Simulation summary

Calculations on hexagonal W2MoSe2S4 (P-6m2) with r2SCAN+rVV10 shifted to the HSE06 gap yield a RI at 589 nm (polarization ⊥ c) of 4.87 and a real part of the refractive index for E ∥ c at 589 nm of 3.07.
With r2SCAN+SOC, we obtain for InAl4Sb2As3 (I-4m2) a formation enthalpy of -0.4 eV/atom.